First-principles data

rev-vdW-DF2 gives BaCuTeF (No. 129) a unit cell volume (Z = 2) of 181.8 Å³ and a volume per atom of 22.72 Å³. rVV10 gives In₂Ga₄Te₃S₃ (No. 8) a unit cell volume of 670.4 Å³ and a number of atoms in the cell of 24. DFT-LDA predicts that SnMoS₂Se₂ (No. 187) has a unit cell volume (Z = 1) of 120.9 Å³. PET-MAD-S 1.6 (machine-learned potential) predicts that Nb₂MoCN₂ (No. 156) has a unit cell volume of 64.90 Å³, a number of atoms in the cell of 6 and a volume per atom of 10.82 Å³. DFT (r2SCAN) gives the sodium calcium cadmium antimonide Na₂CaCdSb₂ (No. 26) a unit cell volume (12 atoms) of 330.7 Å³. hybrid DFT (HSE06) predicts that α′-Ag3In (Pm-3m) has a unit cell volume of 74.65 Å³ and a number of atoms in the cell of 4. DFT (r2SCAN) predicts that intermetallic LaNi₂Al₅ (No. 71) has a unit cell volume of 271.9 Å³, a number of formula units Z of 2 and a volume per atom of 16.99 Å³. r2SCAN+rVV10 predicts that Nb2RuSi2 (P4/mbm) has a unit cell volume (Z = 2) of 150.4 Å³. hybrid DFT (HSE06) gives gallium phosphide (No. 136) a unit cell volume of 171.6 Å³, a number of formula units Z of 4 and a volume per atom of 21.45 Å³. DFT (r2SCAN) predicts that the lutetium gallium oxide LuGaO₃ (No. 194) has a unit cell volume (10 atoms) of 120.1 Å³ and a volume per atom of 12.01 Å³. hybrid DFT (HSE06) gives the yttrium palladium tin silicide Y₂Pd₄SnSi₃ (No. 38) a unit cell volume of 363.3 Å³, a number of atoms in the cell of 20 and a volume per atom of 18.17 Å³. DFT (PBEsol) gives alpha-cobalt (No. 194) a unit cell volume (2 atoms) of 20.65 Å³ and a volume per atom of 10.33 Å³. PET-OMAD-S (machine-learned potential) gives B2 InLa a unit cell volume of 58.54 Å³, a number of atoms in the cell of 2 and a volume per atom of 29.27 Å³. DFT (r2SCAN) gives the calcium copper ruthenium oxide Ca₂CuRuO₆ (No. 5) a unit cell volume (20 atoms) of 223.0 Å³ and a volume per atom of 11.15 Å³. hybrid DFT (HSE06) predicts that Na3Ba3As2Bi (P-62m) has a unit cell volume of 290.1 Å³ and a number of atoms in the cell of 9. r2SCAN+rVV10 predicts that the yttrium copper telluride YCuTe₂ (No. 156) has a unit cell volume (Z = 1) of 111.1 Å³. DFT (r2SCAN) gives intermetallic V₃Fe₄Ga (No. 166) a unit cell volume (hexagonal axes) of 301.4 Å³, a number of formula units Z of 3 and a volume per atom of 12.56 Å³. SevenNet-0 (machine-learned potential) gives SnSi₃C₂Ge₂ (No. 25) (remark: doubtful: it relaxed to a cell whose proportions differ from the given one's by over 8%) a unit cell volume (8 atoms) of 130.5 Å³. DFT (PBEsol) gives Cu2AlGaO4 (P-3m1) a unit cell volume of 83.10 Å³ and a number of formula units Z of 1. HSE12s gives MoW5Co2 (P-4m2) (remark: doubtful) a unit cell volume of 120.7 Å³ and a number of atoms in the cell of 8. revTPSS predicts that intermetallic PdCu₃Be₄ (No. 139) has a unit cell volume of 158.6 Å³ and a number of formula units Z of 2. r2SCAN+D3(BJ) gives stannane (No. 217) (remark: doubtful: two programs disagree under rev-vdW-DF2) a unit cell volume of 160.6 Å³, a number of atoms in the cell of 10 and a volume per atom of 16.06 Å³. HSEsol predicts that Al4Si2C5 (P21/c) has a unit cell volume (44 atoms) of 477.8 Å³. DFT-LDA gives indium suboxide (No. 224) a unit cell volume (Z = 2) of 120.7 Å³.